r2SCAN+rVV10 predicts that Ra₂CuO₂Cl (R3̄m) has a bulk over shear modulus of 3.48, a longitudinal sound speed of 3.23 km/s, a transverse sound speed of 1.47 km/s, a mean sound speed of 1.66 km/s, a Debye temperature of 165 K and a minimum lattice thermal conductivity of 0.38 W/(m K).

r2SCAN gives NiSi2 (Fm-3m) (remark: metallic, and in good metals electrons carry most of the heat) an electronic thermal conductivity by Wiedemann Franz at 300 K of 63 W/(m K), a bulk over shear modulus of 2.79, a longitudinal sound speed of 7.01 km/s, a transverse sound speed of 3.45 km/s, a mean sound speed of 3.87 km/s, a Debye temperature of 490 K and a minimum lattice thermal conductivity of 1.4 W/(m K).

r2SCAN predicts that Mg₄Ag₂Au₃ (C2/m) has a calculated band gap with spin-orbit coupling of 0.00 eV.

r2SCAN gives a neutral arsenic-site vacancy in NbAs (I4₁md) (μ_As at the As-rich limit) a unrelaxed formation energy of 4.44 eV and a change of net moment of 0.0 μB.

r2SCAN gives Rh₃Al (P6₃/mmc) a states at the Fermi level of 0.70 per eV per atom.

r2SCAN gives Sc₃Ag₂Zn₉ (Immm) a width of hyperbolic range of 0.00 eV and a mean interband ε2 from 800 to 2500 nm of 43.

PBEsol gives a lithium substitutional on sodium in NaLaTl₂I₆ (R3) (1 in every 4 substituted) a substitution energy of 0.18 eV.

r2SCAN gives CaLa₃Rh₈ (R3m) a bulk modulus of 142 GPa.

HSE06 gives Tl₂PaBr₆ (P2₁/c) a calculated least direct gap of 3.25 eV.

r2SCAN predicts that Cs2Pa3ReO12 (R-3m) has a field gradient Vzz (Cs) of 0.89 ×10²¹ V/m², a field gradient's asymmetry (Cs) of 0.00, a quadrupole coupling size (Cs) of 0.073 MHz, a highest NQR line (Cs) of 0.016 MHz, a field gradient Vzz (Pa) of 13.3 ×10²¹ V/m² and a field gradient's asymmetry (Pa) of 0.69.

r2SCAN gives TaNi₁₅Ge₄ (P4/mmm) a colour CIELAB (L*) of 83, a colour CIELAB (a*) of 1, a colour CIELAB (b*) of 7 and a colour CIELAB (C*) of 7.

r2SCAN+rVV10 gives ZnSb₂F₁₂ (P1̄) a rms displacement along one axis at 298 K (Zn) of 0.105 Å, a rms displacement along one axis at 298 K (Sb) of 0.097 Å and a rms displacement along one axis at 298 K (F) of 0.130 Å.

r2SCAN gives Ga₂BP₃ (Cmc2₁) (uniaxially strained by -0.75% along [010]) a lowest optical phonon at the zone centre (negative if imaginary) of 103.6 cm⁻¹, a mean electronic relative permittivity of 9.730 and a long-wavelength refractive index (mean over directions) of 3.119.

HSE06 predicts that Ca₃Al₂P₄ (Pnnm) has a calculated least direct gap of 1.65 eV and a calculated band gap with spin-orbit coupling of 1.65 eV.

r2SCAN predicts that AgTaMoO₆ (P3̄1c) has a field gradient Vzz (Mo) of 0.36 ×10²¹ V/m², a field gradient's asymmetry (Mo) of 0.00, a quadrupole coupling size (Mo) of 0.193 MHz, a highest NQR line (Mo) of 0.058 MHz, a field gradient Vzz (O) of 2.55 ×10²¹ V/m² and a field gradient's asymmetry (O) of 0.30.

r2SCAN gives Ag₃InF₆ (P2₁/c) a field gradient Vzz (In) of 1.81 ×10²¹ V/m², a field gradient's asymmetry (In) of 0.18, a quadrupole coupling size (In) of 33.8 MHz and a highest NQR line (In) of 5.62 MHz.

OFR2 predicts that TaMo₃ (Fm3̄m) has a density of states within about 0.4 eV of the Fermi level of 0.506 states/eV per atom.

GW (G0W0@r2SCAN) gives Ba(BF₄)₂ (C2/m) a calculated band gap of 13.59 eV.

HLE16 predicts that Cs₂ThCl₆ (Fm3̄m) (remark: doubtful) has a hole mass (harmonic mean over directions) of 3.867 m_e.

SevenNet-l3i5 (machine-learned potential) gives CaHgSe₂ (R3̄m) a lowest optical phonon at the zone centre (negative if imaginary) of 44.05 cm⁻¹.

r2SCAN gives CuAl₅ (P4/mmm) an elastic constant (C11) of 160 GPa, an elastic constant (C12) of 81.9 GPa, an elastic constant (C13) of 68.4 GPa, an elastic constant (C33) of 165 GPa, an elastic constant (C44) of 35.4 GPa and an elastic constant (C66) of 50.1 GPa.

r2SCAN+U predicts that the Cu₂MoO₄ (111̄) surface (C2/c) (on: cation) has an adsorption energy of CO on a metal or metalloid ion of -0.68 eV, an adsorption energy of H2O on a metal or metalloid ion of -0.58 eV and an adsorption energy of CO on a metal or metalloid ion less that of H2O of -0.10 eV.

r2SCAN predicts that the monoclinic InPO₄·2H₂O (010) surface (H (out of OH₂) termination above a half-occupied layer of O, OH (out of OH₂) and PO, from the bulk band edges) has a surface electron affinity of 3.00 eV.

HSE06 predicts that a tetragonal InGaSb₂(112) [zincblende (110)]/tetragonal CdZnTe₂(100) [zincblende (110)] stack, coincidence cell 3 (remark: not checked against measurements) has a valence offset (film less substrate) of 0.78 eV and a conduction offset (film less substrate) of -0.64 eV.